First-principles data

Within r²SCAN+D3(BJ), W₂SnS₃Se₃ in #8 is found to have a cell volume of 378.0 Å³, a number of formula units Z of 2 and a volume per atom of 21.00 Å³.
Sr₄In₃Ga₄Al₃Ge₁₃ in #218 was studied in DFT-r2SCAN, where its volume of the conventional unit cell equals 1275 Å³ and its number of formula units Z equals 2.